Simulation summary

According to DFT (r2SCAN), Sb5Te4 (P-3m1) has a unit cell volume of 290.7 Å³, a number of formula units Z of 1 and a volume per atom of 32.30 Å³.

At the N12 level, Pt5Co (Cmmm) shows a cell volume (12 atoms) of 174.0 Å³ and a volume per atom of 14.50 Å³.

According to r2SCAN+rVV10, CdPbTl2Se4 (I222) has a unit cell volume of 420.3 Å³ and a number of formula units Z of 2.

At the PET-OMAD-S (machine-learned potential) level, Al2Ga2SbAs3 (Fmm2) shows a volume of the unit cell of 775.4 Å³ and a number of formula units Z of 4.

According to DFT (LDA), CSi2 (P3m1) has a cell volume V of 148.4 Å³ and a number of formula units Z of 4.

According to MACE-MPA-0 (machine-learned potential), Zr2LaKO6 (Amm2) has a volume of the unit cell (20 atoms) of 294.8 Å³.

At the DFT-PBEsol level, half-Heusler SnNiTi shows a unit-cell volume of 202.1 Å³ and a number of atoms in the cell of 12.

According to hybrid DFT (HSE06), In3Zr2Hf3 (Immm) has a cell volume V of 351.7 Å³ and a number of formula units Z of 2.

At the CHGNet 0.3.0 (machine-learned potential) level, SrCoPdO6 (P312) shows a volume of the conventional unit cell (9 atoms) of 121.3 Å³.

At the SevenNet-l3i5 (machine-learned potential) level, GaAlCu2O4 (P-3m1) shows a cell volume V of 86.17 Å³ and a number of formula units Z of 1.

At the SevenNet-0 (machine-learned potential) level, OsRe2B2 (P4/mbm) shows a unit cell volume of 112.5 Å³, a number of formula units Z of 2 and a volume per atom of 11.25 Å³.

According to hybrid DFT (HSE06), Rh2FeNb3 (P4/mmm) (remark: doubtful) has a unit cell volume (6 atoms) of 92.50 Å³.

At the r2SCAN+rVV10 level, Sn6SbSe3S2 (C2/m) shows a unit cell volume (Z = 2) of 629.5 Å³.

According to PET-OMat-S (machine-learned potential), NiV3 (Pm-3n) has a unit cell volume of 101.4 Å³ and a number of atoms in the cell of 8.

According to DFT-PBEsol, Zn2AuAg3Mg2Ca2 (C2) has a unit-cell volume (20 atoms) of 414.1 Å³.

At the GFN1-xTB (tight binding) level, PbSi4C5 (I-4) shows a unit cell volume (Z = 2) of 242.9 Å³.

At the PET-OMat-S (machine-learned potential) level, Mn3Co6Ga2Sb (P-3m1) shows a volume of the unit cell (Z = 1) of 147.1 Å³.

According to DFT (LDA), InAlO3 (R3m) has a cell volume (hexagonal axes) of 159.0 Å³, a number of formula units Z of 3 and a volume per atom of 10.60 Å³.

According to MACE-MPA-0 (machine-learned potential), Al6CuNiTi2Co2 (Pmm2) has a unit cell volume of 163.6 Å³ and a number of formula units Z of 1.

At the DFT (r2SCAN) level, HfIrAuSn (I-4m2) shows a unit cell volume of 145.6 Å³ and a number of atoms in the cell of 8.

At the HSEsol level, Al2Ag2SeS3 (C2) shows a unit cell volume of 342.9 Å³ and a number of atoms in the cell of 16.

At the r2SCAN+SOC level, ZrAuZn4 (P6/mmm) shows a unit cell volume (Z = 1) of 95.43 Å³.

At the DFT-PBEsol level, RhLiCs2F6 (P-3m1) shows a unit-cell volume of 169.5 Å³, a number of atoms in the cell of 10 and a volume per atom of 16.95 Å³.

According to DFT-PBE, δ1-MoN has a cell volume V (2 atoms) of 20.36 Å³.